First-principles data

Bi$_{2}$MgO$_{4}$ (C2/m) by r2SCAN => mean energy of the longitudinal polar phonons 54 meV
Tl2Y2TiS6 (C2/m) by r²SCAN+rVV10 => atomic volume 26 A^3/atom
LiBaP (P$\bar{6}$m2) by PBEsol, with HSE06's band energies => share of electron resistivity from LA and TA phonon scattering (nearest 5%) 5 %, τ$_{m}$ (electrons) 19 fs, electron mobility μ$_{e}$ along the most favorable axis, from full electron–phonon matrix elements 220 cm²/Vs, n-type Seebeck coefficient magnitude predicted by that model for 10¹⁸ carriers/cm³ 320 μV/K, HSE06 electron DOS effective mass 0.32 m_0, basal-plane electron mobility (tetragonal, trigonal or hexagonal crystal) 85 cm²/Vs
cubic GaP, defect pair of a hydrogen interstitial and a hydrogen interstitial (H$_\text{i}$–H$_\text{i}$) by r2SCAN (remark: at or just beyond a band edge in HSE06) => transition level (2+/0) above E$_{v}$ -0.24 eV
Ca$_{5}$AuZn$_{4}$ (P4/mmm) by r2SCAN => wavelength of the reflectance dip 600 nm, reflectivity at the dip wavelength 42 %
Sr$_{2}$SiS$_{4}$ (Pnma) by r²SCAN+rVV10 => ΔH$_{f}$ -1.8 eV/atom
ScNbF$_{8}$ (Amm2) by r²SCAN+D3(BJ) => strong-absorption onset (α = 10 μm⁻¹) 5.513 eV, R(589 nm) 7.053 %, RI at 589 nm 1.723, extinction coefficient κ (λ = 589 nm) 0.000, RI at 193 nm 2.256, extinction coefficient κ (λ = 193 nm) 0.293
Ba$_{4}$TiN$_{4}$ (P$\bar{1}$), tantalum incorporated on the titanium sublattice (TaTi), in equilibrium with the host's decomposition products by r²SCAN with HSE06 band edges (remark: further charges may be stable) => ΔH$_{f}$ (E$_{F}$ = E$_{VBM}$ + E$_{g}$/2) -0.54 eV
Sn$_{4}$SbAs$_{2}$ (I$\bar{4}$2m) by r²SCAN+rVV10 => ΔH$_{f}$ 0.0 eV/atom
CaAuAl$_{6}$ (P4/mmm) by r2SCAN => real part of the dielectric function at 633 nm 8.4, imaginary part of the dielectric constant at a wavelength of 633 nm 24
spinel HgCr$_{2}$S$_{4}$ by r2SCAN (remark: without LO-TO splitting) => maximum zone-center phonon frequency (no LO-TO splitting) 382 cm^-1
amorphous Ag5Se82Te13 by r²SCAN with HSE06's shift (remark: a learned potential made the glass; this method failed a lab check: Tauc gap, between like materials) => calculated Tauc gap 1.05 eV